Simulation summary

Crystal  Symmetry  Method  Result
Cs2LiCuH4  Fddd, No. 70  r2SCAN  cell volume V (Z = 8) 1272 Å³; volume per atom 19.87 Å³
In2STe2  C2/m, No. 12  r2SCAN+D3(BJ)  cell volume V (Z = 4) 697.8 Å³
Co2TaO6  P4_2/mnm, No. 136  r2SCAN  cell volume V 173.7 Å³; number of formula units Z 2; volume per atom 9.650 Å³
Ca5MnO6  C2/m, No. 12  r2SCAN  cell volume V (Z = 2) 318.0 Å³
Al5BN6  P-62m  rVV10  cell volume V 151.2 Å³; number of formula units Z 1
MgMoO  P4/nmm, No. 129  r2SCAN  cell volume V 559.2 Å³; number of atoms in the cell 48
Zr3Cu4Si6  I4/mmm, No. 139  r2SCAN  cell volume V (26 atoms) 388.4 Å³
Ba2Mg2P2O  I4/mmm, No. 139  PBEsol  cell volume V 306.7 Å³; number of atoms in the cell 14